DFT results

We ran PBEsol on BaCuAlH6 (F-43m) and found that its volume of the conventional unit cell (Z = 4) is 410.1 Å³.
When TlCaCsF<sub>4</sub> (I4mm) is calculated with r²SCAN, the volume of the conventional unit cell (Z = 2) is 285.1 Å³.